{"compound": "perovskite BaSnO3", "system": "hole carriers", "method": "HSE06 + SOC", "thermopower at 900 K for a doping level of 1e+18 cm⁻³ [uV/K]": 862, "thermopower at 900 K for a doping level of 1e+19 cm⁻³ [uV/K]": 664, "thermopower at 900 K for a doping level of 1e+20 cm⁻³ [uV/K]": 466, "thermopower at 900 K for a doping level of 1e+21 cm⁻³ [uV/K]": 271}
{"compound": "Y6UO12", "space_group": "No. 148", "system": "hole carriers", "method": "r2SCAN + SOC", "remark": "The holes are so heavy that they may hop rather than move in bands, which the calculation assumes", "thermopower at 900 K for a doping level of 1e+18 cm⁻³ [uV/K]": 851, "thermopower at 900 K for a doping level of 1e+19 cm⁻³ [uV/K]": 653, "thermopower at 900 K for a doping level of 1e+20 cm⁻³ [uV/K]": 454, "thermopower at 900 K for a doping level of 1e+21 cm⁻³ [uV/K]": 256}
{"compound": "Na2Si2O5", "space_group": "P21/c", "system": "electrons", "method": "r2SCAN + SOC", "thermopower at 900 K for a doping level of 1e+18 cm⁻³ [uV/K]": -548, "thermopower at 900 K for a doping level of 1e+19 cm⁻³ [uV/K]": -351, "thermopower at 900 K for a doping level of 1e+20 cm⁻³ [uV/K]": -166}
{"compound": "SrIn", "space_group": "No. 43", "system": "n-type carriers", "method": "r2SCAN + SOC", "remark": "The undoped crystal's own electrons and holes change the coefficient by 10 μV/K or more up to 10²⁰ per cm³ at 300 K, up to 10²⁰ at 600 K and up to 10²¹ at 900 K, and the second set's often at heavier doping and lower temperature too. Those values hang on the overlap, and on giving electrons and holes the same relaxation time. r2SCAN can close a real gap. HSE06 gives these bands no gap", "thermopower at 900 K for a doping level of 1e+18 cm⁻³ [uV/K]": -70, "thermopower at 900 K for a doping level of 1e+19 cm⁻³ [uV/K]": -71, "thermopower at 900 K for a doping level of 1e+20 cm⁻³ [uV/K]": -78, "thermopower at 900 K for a doping level of 1e+21 cm⁻³ [uV/K]": -86}
{"compound": "BaPd2As2", "space_group": "No. 123", "system": "n-type carriers", "method": "r2SCAN + SOC", "remark": "The undoped crystal's own electrons and holes change the coefficient by 10 μV/K or more up to 10²¹ per cm³ at 300 K, up to 10²¹ at 600 K and up to 10²¹ at 900 K, and the second set's often at heavier doping and lower temperature too. Those values hang on the overlap, and on giving electrons and holes the same relaxation time. r2SCAN can close a real gap", "thermopower at 900 K for a doping level of 1e+18 cm⁻³ [uV/K]": -16, "thermopower at 900 K for a doping level of 1e+19 cm⁻³ [uV/K]": -16, "thermopower at 900 K for a doping level of 1e+20 cm⁻³ [uV/K]": -15, "thermopower at 900 K for a doping level of 1e+21 cm⁻³ [uV/K]": -12}
{"compound": "CsCl-type LiAg", "system": "n-type carriers", "method": "HSE06 + SOC", "thermopower at 900 K for a doping level of 1e+18 cm⁻³ [uV/K]": -8, "thermopower at 900 K for a doping level of 1e+19 cm⁻³ [uV/K]": -8, "thermopower at 900 K for a doping level of 1e+20 cm⁻³ [uV/K]": -8, "thermopower at 900 K for a doping level of 1e+21 cm⁻³ [uV/K]": -8}
{"compound": "NbSbO4", "space_group": "Pnna", "system": "holes", "method": "r2SCAN + SOC", "thermopower at 900 K for a doping level of 1e+18 cm⁻³ [uV/K]": 777, "thermopower at 900 K for a doping level of 1e+19 cm⁻³ [uV/K]": 579, "thermopower at 900 K for a doping level of 1e+20 cm⁻³ [uV/K]": 380, "thermopower at 900 K for a doping level of 1e+21 cm⁻³ [uV/K]": 181}
{"compound": "BaTi6O13", "space_group": "No. 2", "system": "hole carriers", "method": "HSE06 + SOC", "thermopower at 900 K for a doping level of 1e+18 cm⁻³ [uV/K]": 802, "thermopower at 900 K for a doping level of 1e+19 cm⁻³ [uV/K]": 604, "thermopower at 900 K for a doping level of 1e+20 cm⁻³ [uV/K]": 406, "thermopower at 900 K for a doping level of 1e+21 cm⁻³ [uV/K]": 214}
{"compound": "Cu3POSe3", "space_group": "No. 8", "system": "hole carriers", "method": "r2SCAN + SOC", "remark": "The undoped crystal's own electrons and holes change the coefficient by 10 μV/K or more up to 10¹⁸ per cm³ at 600 K and up to 10¹⁹ at 900 K, and the second set's often at heavier doping and lower temperature too. Those values, of which some even have their sign reversed, hang on the gap, and on giving electrons and holes the same relaxation time. r2SCAN usually makes a gap too narrow. HSE06 gives these bands a gap of 1.28 eV", "thermopower at 900 K for a doping level of 1e+18 cm⁻³ [uV/K]": -80, "thermopower at 900 K for a doping level of 1e+19 cm⁻³ [uV/K]": 310, "thermopower at 900 K for a doping level of 1e+20 cm⁻³ [uV/K]": 235, "thermopower at 900 K for a doping level of 1e+21 cm⁻³ [uV/K]": 97}
{"compound": "Bi2MoO6", "space_group": "No. 64", "system": "n-type carriers", "method": "HSE06 + SOC", "thermopower at 900 K for a doping level of 1e+18 cm⁻³ [uV/K]": -494, "thermopower at 900 K for a doping level of 1e+19 cm⁻³ [uV/K]": -359, "thermopower at 900 K for a doping level of 1e+20 cm⁻³ [uV/K]": -164}
{"compound": "Tl2CdSnTe4", "space_group": "No. 121", "system": "n-type carriers", "method": "HSE06 + SOC", "thermopower at 900 K for a doping level of 1e+18 cm⁻³ [uV/K]": -328, "thermopower at 900 K for a doping level of 1e+19 cm⁻³ [uV/K]": -424, "thermopower at 900 K for a doping level of 1e+20 cm⁻³ [uV/K]": -242, "thermopower at 900 K for a doping level of 1e+21 cm⁻³ [uV/K]": -85}
{"compound": "Bi2Te3", "space_group": "No. 164", "system": "hole carriers", "method": "r2SCAN + SOC", "remark": "The undoped crystal's own electrons and holes change the coefficient by 10 μV/K or more up to 10¹⁹ per cm³ at 300 K, up to 10²⁰ at 600 K and up to 10²⁰ at 900 K, and the second set's often at heavier doping and lower temperature too. Those values, of which some even have their sign reversed, hang on the gap, and on giving electrons and holes the same relaxation time. r2SCAN usually makes a gap too narrow. HSE06 gives these bands a gap of 0.11 eV", "thermopower at 900 K for a doping level of 1e+20 cm⁻³ [uV/K]": 137, "thermopower at 900 K for a doping level of 1e+21 cm⁻³ [uV/K]": 137}
{"compound": "LaLuO3", "space_group": "No. 148", "system": "hole carriers", "method": "HSE06 + SOC", "thermopower at 900 K for a doping level of 1e+18 cm⁻³ [uV/K]": 813, "thermopower at 900 K for a doping level of 1e+19 cm⁻³ [uV/K]": 614, "thermopower at 900 K for a doping level of 1e+20 cm⁻³ [uV/K]": 416, "thermopower at 900 K for a doping level of 1e+21 cm⁻³ [uV/K]": 219}
{"compound": "anatase TiO2", "space_group": "No. 141", "system": "hole carriers", "method": "r2SCAN + SOC", "thermopower at 900 K for a doping level of 1e+18 cm⁻³ [uV/K]": 849, "thermopower at 900 K for a doping level of 1e+19 cm⁻³ [uV/K]": 651, "thermopower at 900 K for a doping level of 1e+20 cm⁻³ [uV/K]": 453, "thermopower at 900 K for a doping level of 1e+21 cm⁻³ [uV/K]": 262}
{"compound": "MgAu2F8", "space_group": "No. 14", "system": "n-type carriers", "method": "HSE06 + SOC", "thermopower at 900 K for a doping level of 1e+18 cm⁻³ [uV/K]": -794, "thermopower at 900 K for a doping level of 1e+19 cm⁻³ [uV/K]": -596, "thermopower at 900 K for a doping level of 1e+20 cm⁻³ [uV/K]": -397, "thermopower at 900 K for a doping level of 1e+21 cm⁻³ [uV/K]": -197}
{"compound": "ZnTe", "space_group": "F-43m", "system": "electrons", "method": "r2SCAN + SOC", "thermopower at 900 K for a doping level of 1e+18 cm⁻³ [uV/K]": -430, "thermopower at 900 K for a doping level of 1e+19 cm⁻³ [uV/K]": -260, "thermopower at 900 K for a doping level of 1e+20 cm⁻³ [uV/K]": -187}
{"compound": "irarsite (IrAsS)", "space_group": "No. 198", "system": "hole carriers", "method": "r2SCAN + SOC", "thermopower at 900 K for a doping level of 1e+18 cm⁻³ [uV/K]": 780, "thermopower at 900 K for a doping level of 1e+19 cm⁻³ [uV/K]": 582, "thermopower at 900 K for a doping level of 1e+20 cm⁻³ [uV/K]": 386, "thermopower at 900 K for a doping level of 1e+21 cm⁻³ [uV/K]": 203}
{"compound": "ZnBeTe2", "space_group": "No. 115", "system": "n-type carriers", "method": "HSE06 + SOC", "thermopower at 900 K for a doping level of 1e+18 cm⁻³ [uV/K]": -595, "thermopower at 900 K for a doping level of 1e+19 cm⁻³ [uV/K]": -402, "thermopower at 900 K for a doping level of 1e+20 cm⁻³ [uV/K]": -244, "thermopower at 900 K for a doping level of 1e+21 cm⁻³ [uV/K]": -128}
{"compound": "Ag2CdGeS4", "space_group": "Pmn21", "system": "electrons", "method": "HSE06 + SOC", "thermopower at 900 K for a doping level of 1e+18 cm⁻³ [uV/K]": -429, "thermopower at 900 K for a doping level of 1e+19 cm⁻³ [uV/K]": -237, "thermopower at 900 K for a doping level of 1e+20 cm⁻³ [uV/K]": -88}
{"compound": "SnGe4O9", "space_group": "No. 5", "system": "n-type carriers", "method": "r2SCAN + SOC", "thermopower at 900 K for a doping level of 1e+18 cm⁻³ [uV/K]": -771, "thermopower at 900 K for a doping level of 1e+19 cm⁻³ [uV/K]": -572, "thermopower at 900 K for a doping level of 1e+20 cm⁻³ [uV/K]": -375, "thermopower at 900 K for a doping level of 1e+21 cm⁻³ [uV/K]": -181}
{"compound": "AgP2", "space_group": "No. 14", "system": "n-type carriers", "method": "HSE06 + SOC", "thermopower at 900 K for a doping level of 1e+18 cm⁻³ [uV/K]": -653, "thermopower at 900 K for a doping level of 1e+19 cm⁻³ [uV/K]": -458, "thermopower at 900 K for a doping level of 1e+20 cm⁻³ [uV/K]": -276, "thermopower at 900 K for a doping level of 1e+21 cm⁻³ [uV/K]": -146}
{"compound": "Ca4Ni3C5", "space_group": "No. 12", "system": "n-type carriers", "method": "r2SCAN + SOC", "remark": "The undoped crystal's own electrons and holes change the coefficient by 10 μV/K or more up to 10²¹ per cm³ at 300 K, up to 10²¹ at 600 K and up to 10²¹ at 900 K, and the second set's often at heavier doping and lower temperature too. Those values hang on the overlap, and on giving electrons and holes the same relaxation time. r2SCAN can close a real gap. HSE06 gives these bands no gap", "thermopower at 900 K for a doping level of 1e+18 cm⁻³ [uV/K]": -22, "thermopower at 900 K for a doping level of 1e+19 cm⁻³ [uV/K]": -22, "thermopower at 900 K for a doping level of 1e+20 cm⁻³ [uV/K]": -22, "thermopower at 900 K for a doping level of 1e+21 cm⁻³ [uV/K]": -26}
{"compound": "BaAl(BO3)F2", "space_group": "No. 190", "system": "n-type carriers", "method": "HSE06 + SOC", "thermopower at 900 K for a doping level of 1e+18 cm⁻³ [uV/K]": -534, "thermopower at 900 K for a doping level of 1e+19 cm⁻³ [uV/K]": -338, "thermopower at 900 K for a doping level of 1e+20 cm⁻³ [uV/K]": -157}
{"compound": "Ba2LaSbO6", "space_group": "No. 148", "system": "hole carriers", "method": "r2SCAN + SOC", "thermopower at 900 K for a doping level of 1e+18 cm⁻³ [uV/K]": 884, "thermopower at 900 K for a doping level of 1e+19 cm⁻³ [uV/K]": 686, "thermopower at 900 K for a doping level of 1e+20 cm⁻³ [uV/K]": 487, "thermopower at 900 K for a doping level of 1e+21 cm⁻³ [uV/K]": 290}
{"compound": "MgHfN2", "space_group": "No. 141", "system": "hole carriers", "method": "r2SCAN + SOC", "thermopower at 900 K for a doping level of 1e+18 cm⁻³ [uV/K]": 658, "thermopower at 900 K for a doping level of 1e+19 cm⁻³ [uV/K]": 470, "thermopower at 900 K for a doping level of 1e+20 cm⁻³ [uV/K]": 281, "thermopower at 900 K for a doping level of 1e+21 cm⁻³ [uV/K]": 134}
{"compound": "Zn2Sn2As3P", "space_group": "No. 5", "system": "n-type carriers", "method": "r2SCAN + SOC", "remark": "The undoped crystal's own electrons and holes change the coefficient by 10 μV/K or more up to 10¹⁸ per cm³ at 900 K, and the second set's often at heavier doping and lower temperature too. Those values hang on the gap, and on giving electrons and holes the same relaxation time. r2SCAN usually makes a gap too narrow. HSE06 gives these bands a gap of 0.95 eV", "thermopower at 900 K for a doping level of 1e+18 cm⁻³ [uV/K]": -284, "thermopower at 900 K for a doping level of 1e+19 cm⁻³ [uV/K]": -195, "thermopower at 900 K for a doping level of 1e+20 cm⁻³ [uV/K]": -173}
{"compound": "Si3As4", "space_group": "P-43m", "system": "holes", "method": "HSE06 + SOC", "thermopower at 900 K for a doping level of 1e+18 cm⁻³ [uV/K]": 407, "thermopower at 900 K for a doping level of 1e+19 cm⁻³ [uV/K]": 551, "thermopower at 900 K for a doping level of 1e+20 cm⁻³ [uV/K]": 361, "thermopower at 900 K for a doping level of 1e+21 cm⁻³ [uV/K]": 175}
{"compound": "matlockite-type SrBrF", "space_group": "No. 129", "system": "hole carriers", "method": "r2SCAN + SOC", "thermopower at 900 K for a doping level of 1e+18 cm⁻³ [uV/K]": 834, "thermopower at 900 K for a doping level of 1e+19 cm⁻³ [uV/K]": 635, "thermopower at 900 K for a doping level of 1e+20 cm⁻³ [uV/K]": 438, "thermopower at 900 K for a doping level of 1e+21 cm⁻³ [uV/K]": 245}
{"compound": "Ti2GeO6", "space_group": "No. 136", "system": "hole carriers", "method": "HSE06 + SOC", "thermopower at 900 K for a doping level of 1e+18 cm⁻³ [uV/K]": 706, "thermopower at 900 K for a doping level of 1e+19 cm⁻³ [uV/K]": 508, "thermopower at 900 K for a doping level of 1e+20 cm⁻³ [uV/K]": 311, "thermopower at 900 K for a doping level of 1e+21 cm⁻³ [uV/K]": 133}
{"compound": "RbNdSe2", "space_group": "No. 166", "system": "n-type carriers", "method": "r2SCAN + SOC", "thermopower at 900 K for a doping level of 1e+18 cm⁻³ [uV/K]": -679, "thermopower at 900 K for a doping level of 1e+19 cm⁻³ [uV/K]": -481, "thermopower at 900 K for a doping level of 1e+20 cm⁻³ [uV/K]": -286, "thermopower at 900 K for a doping level of 1e+21 cm⁻³ [uV/K]": -118}
{"compound": "Ta2NiRuSn2", "space_group": "I-42d", "system": "holes", "method": "r2SCAN + SOC", "remark": "The undoped crystal's own electrons and holes change the coefficient by 10 μV/K or more up to 10¹⁹ per cm³ at 600 K and up to 10²⁰ at 900 K, and the second set's often at heavier doping and lower temperature too. Those values, of which some even have their sign reversed, hang on the gap, and on giving electrons and holes the same relaxation time. HSE06 gives these bands a gap of 0.64 eV", "thermopower at 900 K for a doping level of 1e+18 cm⁻³ [uV/K]": -69, "thermopower at 900 K for a doping level of 1e+19 cm⁻³ [uV/K]": 79, "thermopower at 900 K for a doping level of 1e+20 cm⁻³ [uV/K]": 290, "thermopower at 900 K for a doping level of 1e+21 cm⁻³ [uV/K]": 179}
{"compound": "β-V2O5", "system": "n-type carriers", "method": "r2SCAN + SOC", "thermopower at 900 K for a doping level of 1e+18 cm⁻³ [uV/K]": -723, "thermopower at 900 K for a doping level of 1e+19 cm⁻³ [uV/K]": -525, "thermopower at 900 K for a doping level of 1e+20 cm⁻³ [uV/K]": -328, "thermopower at 900 K for a doping level of 1e+21 cm⁻³ [uV/K]": -145}